Calculated properties

In₂Te (R-3m, No. 166) by HISS+SOC -> unit cell volume (hexagonal axes, Z = 6) 569.0 Å³
Fe₂SiO₄ (R3m, No. 160) by r²SCAN -> unit cell volume (hexagonal axes, Z = 6) 411.6 Å³, volume per atom 9.800 Å³
CoPtNi₂ (Pmm2, No. 25) by SevenNet-0 (machine-learned potential) -> unit cell volume (4 atoms) 48.62 Å³
ZrZnAl₂ (Cmmm, No. 65) by HSE -> unit cell volume 134.6 Å³, number of atoms in the cell 8
Pb₃Se₂Te (C2/c, No. 15) by MACE-MPA-0 (machine-learned potential) -> unit cell volume 768.1 Å³, number of atoms in the cell 24, volume per atom 32.01 Å³
Ga₅AlAs₆ (Cm, No. 8) by PET-OMat-S (machine-learned potential) -> unit cell volume 570.4 Å³, number of atoms in the cell 24
SrCd₂F₆ (C2/m, No. 12) by r²SCAN -> unit cell volume (Z = 2) 310.9 Å³
LiVPtZn (F-43m) by GGA-PBEsol -> unit cell volume 209.9 Å³, number of atoms in the cell 16
HfAlB₄ (P6/mmm, No. 191) by r²SCAN -> unit cell volume (Z = 1) 55.20 Å³
BaInAu₂Zn (I-4m2, No. 119) by DFT-LDA -> unit cell volume 227.8 Å³, number of formula units Z 2, volume per atom 22.78 Å³
Ag₂Ga₂SSe₃ (C2, No. 5) by SevenNet-0 (machine-learned potential) -> unit cell volume (16 atoms) 397.5 Å³
ReSi (P2₁3, No. 198) by PET-OMat-S (machine-learned potential) -> unit cell volume (8 atoms) 111.1 Å³, volume per atom 13.89 Å³
Lu4FeCd3 (P4/mmm) by r²SCAN+rVV10 -> unit cell volume (8 atoms) 174.7 Å³
ScInBr₆ (Fm-3m, No. 225) by PET-MAD-S 1.6+D3(BJ) (machine-learned potential) -> unit cell volume 1188 Å³, number of atoms in the cell 32
KMgP (P4/nmm, No. 129) by LAK -> unit cell volume (Z = 2) 147.8 Å³
Li2BiNbO6 (R3) by DFT-LDA -> unit cell volume (hexagonal axes) 325.9 Å³, number of atoms in the cell 30, volume per atom 10.86 Å³
Ti2NbC (C2/m) by r²SCAN -> unit cell volume 114.3 Å³, number of atoms in the cell 8, volume per atom 14.29 Å³
LuCoGa₅ (P4/mmm, No. 123) by GGA-PBEsol -> unit cell volume (7 atoms) 113.5 Å³
Fe3PdNi6 (P21/m) by EAM (force field) -> unit cell volume (Z = 2) 233.3 Å³
Li₃TlO₂ (P-3m1, No. 164) by r²SCANh -> unit cell volume (12 atoms) 141.1 Å³
Ti₃Fe (Immm, No. 71) by r²SCAN -> unit cell volume 120.8 Å³, number of atoms in the cell 8
Li₁₀Ca₂O₇ (P-3m1, No. 164) by r²SCAN -> unit cell volume 175.9 Å³, number of atoms in the cell 19
Ba2CuSe3 (P-6) by GGA-PBE -> unit cell volume 243.0 Å³, number of atoms in the cell 6, volume per atom 40.51 Å³
Ca₄MgF₁₀ (I4/m, No. 87) by r²SCAN -> unit cell volume (Z = 2) 381.3 Å³